Computed values

r2SCAN+U run on monoclinic AgNiO4Ru (space group P2/m, No. 10) finished: mass density = 5.75 g/cm³, energy relative to competing phases = 31 meV/atom, N(EF) = 0.01 per eV per atom
PET-OMAD-S+D3(BJ) (machine-learned potential) run on monoclinic Bi2BrI5 (space group Cm, No. 8), isolated sheet, 2-layer slab finished: cleavage energy = 0.34 J/m2
r2SCAN+U run on CoCrO(PO4) (space group C2/m) finished: magnetic moment = 0.00 Bohr magnetons per atom
r2SCAN meta-GGA run on rhombohedral KO6PaSr3 (space group R-3c, No. 167) finished: ΔHf = -3.11 eV per atom
r2SCAN+rVV10 run on BiSbBr2F4 (space group P1) finished: cell volume per atom = 19.1 Å3/atom
HSE06 hybrid DFT run on monoclinic Ga2P4Zn (space group C2/c, No. 15) finished: computed minimum vertical gap between the valence and conduction bands = 1.24 eV
DFT (PBE) run on tetragonal BaN2Ta(001) surface (space group P4/nmm, No. 129) finished: specific surface energy = 0.18 J/m2
r2SCAN+rVV10 run on Li2Tl2GeTe4 (space group Fmm2) finished: ΔHf = -0.54 eV per atom
PET-OMAD-S (machine-learned potential) run on tetragonal FSbSrZn (space group P4/nmm, No. 129) finished: cell volume per atom = 21.1 Å3/atom
r2SCAN+rVV10 run on monoclinic INZr (space group P2_1/c, No. 14), temperature: 300 finished: four-phonon scattering rate of heat-carrying phonons normalized to their total rate at room temperature (Boltzmann equation, r2SCAN functional) = 9 %, mean free path above which phonons carry half of the heat at room temperature (Boltzmann transport, r²SCAN) = 18.0 nm
mBJ run on NiGeS (space group Pca21) finished: computed mBJ band gap indirectness (E_dir − Eg) = 0.15 eV
r2SCAN meta-GGA run on orthorhombic Ga3Pd5 (space group Cmmm, No. 65) finished: solar-weighted absorptance of a planar surface = 39 %, plasmonic quality factor −ε1/ε2 at 633 nm = 0.11, reflectivity at 633 nm = 57 %, daylight transmittance at a film thickness of 10 nm = 22 %, 633 nm reflectivity contrast between light polarizations = 3 points, mean interband contribution to Im ε between 800 and 2500 nm = 35.1